Calculated properties

r²SCAN+rVV10 predicts that HgCdSe2 (Pmn21) has an E_above_hull of 18 meV/atom, a cohesive energy of the solid of 2.34 eV/atom, a mass density of 6.81 g/cc and a DFT+SOC formation energy of -0.477 eV/atom. r²SCAN+rVV10 gives In₂Mg₂S₅ (R3m, rhombohedral) an E_above_hull of 117 meV/atom, a cohesive energy of the solid of 3.78 eV/atom and a mass density of 3.50 g/cc. r²SCAN+rVV10 predicts that C₁₁H₁₂O₄ (P1̄, triclinic) has an E_above_hull of 205 meV/atom, a cohesive energy of the solid of 4.92 eV/atom and a mass density of 1.48 g/cc. r²SCAN+rVV10 gives RbNaInI3 (P21/m) an E_above_hull of 65 meV/atom, a cohesive energy of the solid of 2.66 eV/atom, a mass density of 4.00 g/cc and a DFT+SOC formation energy of -1.156 eV/atom. r2SCAN meta-GGA gives Bi3TiNbO9 (P21) an E_above_hull of 0.0 meV/atom, a cohesive energy of the solid of 5.29 eV/atom, a mass density of 8.11 g/cc and a DFT+SOC formation energy of -2.080 eV/atom. r²SCAN+rVV10 predicts that As₄Th₃ (I4̄3d, cubic) has an E_above_hull of 0.0 meV/atom, a cohesive energy of the solid of 6.04 eV/atom, a mass density of 9.47 g/cc and a DFT+SOC formation energy of -1.567 eV/atom. r2SCAN meta-GGA predicts that Pb2NdAl3O8 (Pn-3m) (remark: 4f levels left out) has an E_above_hull of 16 meV/atom, a mass density of 5.86 g/cc and a DFT+SOC formation energy of -2.766 eV/atom. r2SCAN meta-GGA gives MgMo2O7 (P21) an E_above_hull of 100 meV/atom, a cohesive energy of the solid of 5.51 eV/atom and a mass density of 3.43 g/cc.